{"compound": "Sr2MnO3", "space_group": "Immm", "method": "PET-OMat-S (machine-learned potential)", "unit cell volume [Å³]": 181.8, "number of atoms in the cell": 12, "volume per atom [Å³]": 15.15}
{"compound": "NaLaAuP", "space_group": "F-43m", "method": "WC", "unit cell volume [Å³]": 359.3, "number of atoms in the cell": 16}
{"compound": "Th₂IrN₂", "space_group": "No. 139", "method": "PBEsol", "unit cell volume (10 atoms) [Å³]": 163.5}
{"compound": "BiNi₂Te₂", "space_group": "No. 194", "method": "r2SCAN+rVV10", "unit cell volume [Å³]": 217.7, "number of atoms in the cell": 10}
{"compound": "InB3N2As2", "space_group": "R3m", "method": "PET-OMat-S (machine-learned potential)", "unit cell volume (hexagonal axes, 24 atoms) [Å³]": 301.6, "volume per atom [Å³]": 12.57}
{"compound": "InGaPAs", "space_group": "R3m", "method": "PBEsol", "unit cell volume (hexagonal axes) [Å³]": 288.2, "number of atoms in the cell": 12, "volume per atom [Å³]": 24.02}
{"compound": "ScPb₂NbO₆", "space_group": "No. 123", "method": "PBEsol", "unit cell volume [Å³]": 132.3, "number of formula units Z": 1}
{"compound": "CaCuBi", "space_group": "No. 194", "method": "r2SCAN", "unit cell volume [Å³]": 149.0, "number of atoms in the cell": 6}
{"compound": "Ac₂MgH₈", "space_group": "No. 44", "method": "r2SCAN", "unit cell volume (Z = 2) [Å³]": 264.2, "volume per atom [Å³]": 12.01}
{"compound": "W3MoSe8", "space_group": "P-6m2", "method": "r2SCAN+rVV10", "unit cell volume [Å³]": 248.0, "number of atoms in the cell": 12, "volume per atom [Å³]": 20.66}
{"compound": "CsPbF3", "space_group": "Amm2", "method": "SevenNet-0 (machine-learned potential)", "unit cell volume (Z = 4) [Å³]": 462.4, "volume per atom [Å³]": 23.12}
{"compound": "Ta₅CrC₆", "space_group": "No. 12", "method": "PET-OMat-S (machine-learned potential)", "unit cell volume (24 atoms) [Å³]": 262.6}
{"compound": "BaZrAg", "space_group": "No. 129", "method": "optB88-vdW", "remark": "doubtful: it relaxed to a cell whose proportions differ from the given one's by over 8%", "unit cell volume [Å³]": 182.1, "number of formula units Z": 2}
{"compound": "Tc₆PdPt", "space_group": "No. 187", "method": "r2SCAN", "unit cell volume [Å³]": 114.6, "number of atoms in the cell": 8}
{"compound": "Sn₂CdZnO₄", "space_group": "No. 123", "method": "MACE-MPA-0 (machine-learned potential)", "unit cell volume [Å³]": 117.6, "number of atoms in the cell": 8}
{"compound": "Y₂Sc₂Sn₂N", "space_group": "No. 139", "method": "HSE06", "unit cell volume (14 atoms) [Å³]": 309.6}
{"compound": "CsBaMnCrN₄", "space_group": "No. 57", "method": "r2SCAN", "unit cell volume [Å³]": 558.4, "number of formula units Z": 4}
{"compound": "YAgSi", "space_group": "No. 194", "method": "AM05", "unit cell volume (Z = 2) [Å³]": 119.7, "volume per atom [Å³]": 19.95}
{"compound": "CaIrGaSn", "space_group": "No. 36", "method": "HSE06", "unit cell volume [Å³]": 330.4, "number of formula units Z": 4}
{"compound": "Sc4Se3S", "space_group": "Cmmm", "method": "r2SCAN", "unit cell volume [Å³]": 315.7, "number of formula units Z": 2}
{"compound": "CoVO₄", "space_group": "No. 12", "method": "PBEsol", "unit cell volume [Å³]": 250.6, "number of atoms in the cell": 24}
{"compound": "NiFe", "space_group": "No. 51", "method": "PET-OMat-S (machine-learned potential)", "unit cell volume (Z = 2) [Å³]": 44.84}
{"compound": "arsenic(III) telluride (As₂Te₃)", "space_group": "No. 62", "method": "r2SCAN+D3(BJ)", "unit cell volume [Å³]": 613.6, "number of atoms in the cell": 20}
{"compound": "TaVCSe₂", "space_group": "No. 156", "method": "r2SCAN+rVV10", "unit cell volume [Å³]": 80.75, "number of atoms in the cell": 5}
{"compound": "KNaLiRhH₆", "space_group": "No. 216", "method": "HSE06", "unit cell volume (40 atoms) [Å³]": 429.7, "volume per atom [Å³]": 10.74}
{"compound": "MgZnTe₂", "space_group": "No. 6", "method": "PET-OMat-S (machine-learned potential)", "unit cell volume [Å³]": 128.2, "number of formula units Z": 1}
{"compound": "SrCaAu₂Al₂", "space_group": "No. 164", "method": "PBEsol", "unit cell volume [Å³]": 137.3, "number of atoms in the cell": 6}
{"compound": "rocksalt barium monoxide", "method": "r2SCAN", "unit cell volume (8 atoms) [Å³]": 170.3}
{"compound": "InSiP", "space_group": "No. 160", "method": "PBEsol", "unit cell volume (hexagonal axes, Z = 6) [Å³]": 422.1, "volume per atom [Å³]": 23.45}
{"compound": "monoclinic hafnium dioxide", "space_group": "No. 14", "method": "AM05", "unit cell volume (Z = 4) [Å³]": 136.6}
{"compound": "Hg₃CdSe₄", "space_group": "No. 31", "method": "r2SCAN+rVV10", "unit cell volume [Å³]": 461.9, "number of formula units Z": 2}
{"compound": "rock-salt TiN", "space_group": "Fm-3m", "method": "PBEsol", "unit cell volume (Z = 4) [Å³]": 74.40, "volume per atom [Å³]": 9.300}